formula, space group, functional, remark, calculated absorption onset energy minus bandgap [eV], optical absorption edge at 10 μm⁻¹ (direct transitions only) [eV], direct absorption coefficient at 589 nm [per μm], photovoltaic efficiency limit of a 0.5 μm film from direct optical transitions [%]
monoclinic Na2ErScTe4, P2/m, r2SCAN+rVV10 shifted to the HSE06 gap, 4f levels left out, 0.67, 2.47, 0.61, 16.3
triclinic Mn3Fe2Sn(PO4)6, P1, r2SCAN+U shifted to the HSE06 gap, -, 0.74, 3.53, 2.6, 16.1
Bi4SiSe7, P-3m1, r2SCAN+rVV10 shifted to the HSE06 gap, -, 0.41, 1.55, 40, 20.3
SrPrCuSe2S, Cmcm, r2SCAN shifted to the HSE06 gap, 4f levels left out, 0.67, 3.36, 0.00, 10.3
monoclinic Ba6BiP3, P21/m, r2SCAN+rVV10 shifted to the HSE06 gap, -, 0.04, 2.00, 12, 27.9
CsRb2Ge2Cl7, C2/m, r2SCAN+rVV10 shifted to the HSE06 gap, -, 0.00, 3.22, 0.00, 14.5
lenaite (silver iron sulfide), -, r2SCAN shifted to the HSE06 gap, -, 0.24, 2.17, 0.00, 17.5
tetragonal Ag2HgCl4, I-4, r2SCAN+rVV10 shifted to the HSE06 gap, -, 0.66, 3.58, 0.00, 9.7